When Sn(110) on top of t-ZrO2(100), lattice match 2 is calculated with r2SCAN+rVV10 (remark: this method failed a lab check: work of separation), the ideal work of separation (W_sep) is 0.701 J m⁻².
We ran r2SCAN+rVV10 on a Cu(111) coating on B-terminated aluminium diboride-type ScB2(11−21) and found that its separation work is 3.72 J m⁻², its effective work of adhesion min(W_sep, 2γ_metal) is 3.71 J m⁻², its equilibrium contact angle is 0 ° and its film–substrate separation is 1.43 Å.
When SrNbO3(010) on top of cubic GeTe(100) is calculated with r2SCAN+rVV10 (remark: this method failed a lab check: work of separation), the ideal work of separation (W_sep) is 1.04 J m⁻².
We ran r2SCAN+rVV10 on R-3m RbTmO2(0001) on P63/mmc BaNiO3(10-10) and found that its ideal work of separation (W_sep) is 0.56 J m⁻², its smallest cross-interface atomic separation is 2.58 Å and its interface dipole (ID) is -1.25 eV.
When TiAl(110) on top of RuB2(001), lattice match 4 is calculated with r2SCAN+rVV10, the ideal work of separation (W_sep) is 4.42 J m⁻², the smallest cross-interface atomic separation is 2.23 Å and the work function difference (TiAl minus RuB2) is 0.672 eV.
We ran r2SCAN+rVV10 on Na(110) on top of TiSb2(110), lattice match 2 and found that its ideal work of separation (W_sep) is 1.13 J m⁻², its smallest cross-interface atomic separation is 2.99 Å and its work function difference (Na minus TiSb2) is -1.84 eV.
When RuGa2(111) on top of Bi2Al4O9(010) is calculated with r2SCAN+rVV10, the ideal work of separation (W_sep) is 0.65 J m⁻², the smallest cross-interface atomic separation is 1.92 Å and the interface dipole (ID) is 0.66 eV.
When AgLaOS(001) on top of ZnGa2Te4(100) is calculated with r2SCAN+rVV10, the ideal work of separation (W_sep) is 0.533 J m⁻² and the smallest cross-interface atomic separation is 2.70 Å.
When hexagonal BN(0001) on top of ZnTiO3(0001), lattice match 3 is calculated with r2SCAN+rVV10, the ideal work of separation (W_sep) is 0.533 J m⁻², the smallest cross-interface atomic separation is 2.21 Å and the interface dipole (ID) is -0.791 eV.
When TiIr3(100) on top of TaIr3(100), lattice match 2 is calculated with r2SCAN+rVV10, the ideal work of separation (W_sep) is 8.03 J m⁻², the smallest cross-interface atomic separation is 2.72 Å and the work function difference (TiIr3 minus TaIr3) is 0.0640 eV.